| Crystal | Space group | Case | Method | Remark | Result |
|---|---|---|---|---|---|
| Y4N2S3 | Pnnm | Cl on S's site, site 4g at 0.3 0.8 0 | r2SCAN with HSE06 band edges | further charges may be stable | transition level ε(0/+1) measured down from the CBM 0.05 eV |
| MgGa2Se2S2 | R-3m, #166 | V_Mg | DD-RSH-CAM | further charges may be stable | transition level ε(0/+2) measured down from the CBM 1.88 eV; transition level ε(−2/0) measured from the VBM 1.66 eV; transition level ε(−2/0) measured down from the CBM 1.32 eV |
| Sm2O2(CN2) | P-3m1, #164 | N_i | r2SCAN with HSE06 band edges | further charges may be stable; 4f levels left out | transition level ε(+2/+3) measured down from the CBM 4.74 eV; transition level ε(+1/+2) measured from the VBM 1.07 eV; transition level ε(+1/+2) measured down from the CBM 3.98 eV; transition level ε(0/+1) measured from the VBM 1.20 eV; transition level ε(0/+1) measured down from the CBM 3.85 eV |
| SrZr(PO4)2 | P-1, #2 | N_O, site 2i at 0.19 0.42 0.97 | r2SCAN with HSE06 band edges | - | transition level ε(+2/+3) measured down from the CBM 5.53 eV; transition level ε(−1/0) measured from the VBM 2.14 eV; transition level ε(−1/0) measured down from the CBM 3.95 eV |
| CdGeN2 | I-42d, #122 | N_i | r2SCAN with HSE06 band edges | further charges may be stable | transition level ε(+2/+3) measured down from the CBM 1.88 eV; transition level ε(+1/+2) measured from the VBM 1.02 eV; transition level ε(+1/+2) measured down from the CBM 1.00 eV; transition level ε(0/+1) measured from the VBM 1.85 eV; transition level ε(0/+1) measured down from the CBM 0.17 eV |
| chalcopyrite CuAlTe2 | - | vanadium atom occupying a Cu lattice site | DD-RSH-CAM | - | transition level ε(0/+1) measured down from the CBM 0.77 eV |
| rhombohedral BaTiO3 | - | Fe_i | r2SCAN with HSE06 band edges | - | transition level ε(+3/+4) measured down from the CBM 3.07 eV; transition level ε(+2/+3) measured from the VBM 2.49 eV; transition level ε(+2/+3) measured down from the CBM 1.47 eV; transition level ε(+1/+2) measured from the VBM 3.07 eV; transition level ε(+1/+2) measured down from the CBM 0.89 eV |
| 27R-SiC | - | V_C, site 3a at 0 0 0.25 | HSE06 | - | transition level ε(−2/−1) measured down from the CBM 0.06 eV |
| orthorhombic-I HfO2 | Pbca | Ni on Hf's site | r2SCAN with HSE06 band edges | further charges may be stable | transition level ε(+3/+4) measured down from the CBM 5.50 eV; transition level ε(+2/+3) measured from the VBM 0.72 eV; transition level ε(+2/+3) measured down from the CBM 5.25 eV; transition level ε(0/+2) measured from the VBM 1.06 eV; transition level ε(0/+2) measured down from the CBM 4.91 eV |
| Ca2LaNbO6 | Pc, #7 | V_La | r2SCAN with HSE06 band edges | - | transition level ε(+1/+2) measured down from the CBM 4.01 eV; transition level ε(0/+1) measured from the VBM 1.49 eV; transition level ε(0/+1) measured down from the CBM 3.62 eV |